Calculated properties

| Crystal | Symmetry | Theory | Wavelength (dip in reflectance) [nm] | Reflectance (dip in reflectance) [%] |
|---|---|---|---|---|
| AgTe2 | P63/mmc | r2SCAN+rVV10 | 480 | 21 |
| Y4CSeS2 | P2/m, No. 10 | DFT-r2SCAN | 400 | 18 |
| Ti2WSn | P4/mmm, No. 123 | DFT-r2SCAN | 430 | 49 |
| Y3Pt12Zn | P4/mmm, No. 123 | DFT-r2SCAN | 720 | 47 |
| TiNiAg | I4mm, No. 107 | DFT-r2SCAN | 650 | 47 |
| ScPt5 | P-62m, No. 189 | DFT-r2SCAN | 460 | 52 |
| SrMg5In6 | Cmmm, No. 65 | DFT-r2SCAN | 500 | 72 |
| La5Si3C | P63/mcm, No. 193 | DFT-r2SCAN | 690 | 42 |
| Ti5WRh4 | P4/mmm, No. 123 | DFT-r2SCAN | 460 | 46 |
| Sc2NbCu | P4/mmm, No. 123 | DFT-r2SCAN | 460 | 48 |
| V6MnSi | Pm-3 | DFT-r2SCAN | 420 | 55 |
| TlNiO3 | Pnma, No. 62 | r2SCAN+U | 520 | 22 |
| MgIr2Zn3Si2 | P3m1, No. 156 | DFT-r2SCAN | 450 | 41 |
| CaZn3 | Pnma | DFT-r2SCAN | 410 | 59 |
| V6O13 | C2/m, No. 12 | r2SCAN+U | 520 | 18 |
| MgZrGe | Pnma, No. 62 | DFT-r2SCAN | 510 | 46 |